Simulation summary

compound  symmetry  functional  result
TaTiSi2  R-3m  r2SCAN  volume of the conventional unit cell (hexagonal axes, Z = 3) 199.9 Å³
Ag2 Al1 Cl6 Na1  Fm-3m  r2SCAN  volume of the conventional unit cell (40 atoms) 918.6 Å³
CrB-type CaSi  Cmcm  PBEsol  volume of the conventional unit cell 184.6 Å³; number of formula units Z 4
Ag1 Hf2 Mn1  P4/mmm  r2SCAN  volume of the conventional unit cell (Z = 1) 70.52 Å³
I1 La4 S3  P6<sub>3</sub>/mmc  r2SCAN  volume of the conventional unit cell (Z = 2) 443.0 Å³
Zr4SiTe2  I4/mcm  r2SCAN  volume of the conventional unit cell 628.3 Å³; number of formula units Z 4
Cs2AuBr  R-3m  r2SCAN  volume of the conventional unit cell (hexagonal axes) 584.9 Å³; number of formula units Z 3
Br1 F6 K1  R-3m  LDA  volume of the conventional unit cell (hexagonal axes) 325.8 Å³; number of atoms in the cell 24
ordered SrZr<sub>0.5</sub>Ti<sub>0.5</sub>O<sub>3</sub>  I4/m  rigid-ion Morse (force field)  volume of the conventional unit cell (20 atoms) 262.0 Å³; volume per atom 13.10 Å³
Ta3Re7  P3m1  MACE-MPA-0 (machine-learned potential)  volume of the conventional unit cell (10 atoms) 161.2 Å³; volume per atom 16.12 Å³
ordered Mg<sub>0.2</sub>Hg<sub>0.2</sub>Zn<sub>0.6</sub>S  R3m  PET-OMAD-S (machine-learned potential)  volume of the conventional unit cell (hexagonal axes) 630.0 Å³; number of atoms in the cell 30; volume per atom 21.00 Å³
Na2SnCl4  Cmmm  PBEsol  volume of the conventional unit cell 370.9 Å³; number of formula units Z 2; volume per atom 26.50 Å³
Ag1 Al1 Au2 Sr1  I-4m2  r2SCAN  volume of the conventional unit cell 222.3 Å³; number of formula units Z 2; volume per atom 22.23 Å³
Ti2WSi5Ge  C2  PET-OMAD-S (machine-learned potential)  volume of the conventional unit cell 249.4 Å³; number of formula units Z 2; volume per atom 13.85 Å³
C1 Hf2 N2 Zr1  P3m1  SevenNet-l3i5 (machine-learned potential)  volume of the conventional unit cell 73.26 Å³; number of formula units Z 1
NaCa2ScO4  Fmm2  r2SCAN  volume of the conventional unit cell (32 atoms) 410.2 Å³; volume per atom 12.82 Å³
Bi1 Br6 Fr2 Rb1  P2<sub>1</sub>/c  r2SCAN+rVV10  volume of the conventional unit cell 839.8 Å³; number of formula units Z 2
Al4 Ir1 Ni2 Ru1  Pmm2  r2SCAN  volume of the conventional unit cell 100.8 Å³; number of atoms in the cell 8
PtSn2Nb2S10  Cm  r2SCAN+D3(BJ)  volume of the conventional unit cell 653.0 Å³; number of formula units Z 2
In5 Sc3 Sn4  Pmmm  r2SCAN  volume of the conventional unit cell (12 atoms) 279.1 Å³
O5 Pb1 Ti2  Pmmn  r2SCAN+U  volume of the conventional unit cell 219.7 Å³; number of formula units Z 2
La3 Pd1 Rh1  P2<sub>1</sub>/c  r2SCAN  volume of the conventional unit cell 569.8 Å³; number of formula units Z 4
Ni2Cu3Al5  Cm  PBEsol  volume of the conventional unit cell (20 atoms) 262.9 Å³
B3 In1 N2 P2  Pmm2  PBEsol+D3(BJ)  volume of the conventional unit cell 103.4 Å³; number of formula units Z 1
Ag1 Au4 Ca1 Mg1  I-4m2  PET-OMAD-S (machine-learned potential)  volume of the conventional unit cell 264.3 Å³; number of atoms in the cell 14
chalcopyrite ZnSnP2  I-42d  r2SCAN  volume of the conventional unit cell 361.0 Å³; number of formula units Z 4
Hg1 O4 S1  Pmn2<sub>1</sub>  PBEsol  volume of the conventional unit cell (12 atoms) 154.1 Å³
WRu2Pt  P4/mmm  r2SCAN  volume of the conventional unit cell 57.44 Å³; number of atoms in the cell 4
Pt1 S4 Sn1  P-4m2  r2SCAN  volume of the conventional unit cell (24 atoms) 529.4 Å³
Na3Fe5O8  P1  r2SCAN  volume of the conventional unit cell (Z = 1) 204.0 Å³
zinc-blende ZnS  F-43m  PET-OMATPES (a learned potential that was trained on r2SCAN), at its own relaxed structure and not DFT's  volume of the conventional unit cell 156.6 Å³; number of atoms in the cell 8; volume per atom 19.57 Å³
Rh1 Sn2  I4/mcm  r2SCANh  volume of the conventional unit cell 233.0 Å³; number of formula units Z 4